Calculated properties

r²SCAN run on Ba7Mn16P16 (P4/mmm) finished: cell volume V (39 atoms) = 824.1 Å³
optPBE-vdW run on Y2ZnAl6 (C2/m) finished: cell volume V (Z = 2) = 350.7 Å³
optB88-vdW run on KBa (Pm-3m) finished: cell volume V = 130.3 Å³, number of atoms in the cell = 2
r²SCAN run on AgGaS2 (AGS) (P3m1) finished: cell volume V (Z = 1) = 75.38 Å³
r²SCAN run on NaCaAcCl6 (P3) finished: cell volume V = 221.9 Å³, number of formula units Z = 1
SevenNet-l3i5 (machine-learned potential) run on Ge3P4 (P31c) finished: cell volume V (Z = 4) = 621.0 Å³, volume per atom = 22.18 Å³
GGA-PBEsol run on ordered CoGe0.4Si0.6 (P4/mmm) finished: cell volume V = 110.5 Å³, number of atoms in the cell = 10
r²SCAN run on Y2MnNiSi2 (P21/m) finished: cell volume V (12 atoms) = 216.1 Å³, volume per atom = 18.01 Å³
PET-MAD-S 1.6+D3(BJ) (machine-learned potential) run on SbH4Br (P4/nmm) finished: cell volume V (12 atoms) = 182.0 Å³, volume per atom = 15.17 Å³
AM05 run on alpha-caesium chloride (Pm-3m) finished: cell volume V (2 atoms) = 71.86 Å³, volume per atom = 35.93 Å³
HSE run on La2S3 (R-3c) finished: cell volume V (hexagonal axes) = 886.2 Å³, number of atoms in the cell = 30
r2SCAN+rVV10 run on CaTaO2N (calcium tantalum oxynitride) (Pmc21) finished: cell volume V (Z = 4) = 243.2 Å³
r²SCAN run on Li15PdTe8 (F-43m) finished: cell volume V (96 atoms) = 2180 Å³, volume per atom = 22.71 Å³
SCAN run on Co4GeSi3 (R3) finished: cell volume V (hexagonal axes) = 257.9 Å³, number of formula units Z = 3
GGA-PBEsol run on BeCdPb2As4 (C2) finished: cell volume V = 417.6 Å³, number of atoms in the cell = 16
MS-B86bl run on HfAu (P4/nmm) finished: cell volume V = 75.87 Å³, number of atoms in the cell = 4
GGA-PBEsol run on La2GeMoO8 (I-4) finished: cell volume V (24 atoms) = 321.3 Å³
r²SCAN run on Ti3V2Ga3 (P63/mcm) finished: cell volume V = 247.7 Å³, number of atoms in the cell = 16
SevenNet-l3i5 (machine-learned potential) run on AgIn (Amm2) finished: cell volume V = 275.0 Å³, number of formula units Z = 6
r²SCAN run on K2PaNpO6 (Fm-3m) finished: cell volume V = 643.6 Å³, number of formula units Z = 4
LDA run on γ-TiCu (P4/nmm) finished: cell volume V (Z = 2) = 53.78 Å³
HSE run on Pt2GeP2S (Pc) finished: cell volume V = 193.2 Å³, number of formula units Z = 2
GGA-PBE run on HgMgSeTe (Pmm2) finished: cell volume V = 128.0 Å³, number of formula units Z = 1
r2SCAN+U run on galaxite (manganese(II) aluminate) finished: cell volume V = 553.3 Å³, number of atoms in the cell = 56, volume per atom = 9.880 Å³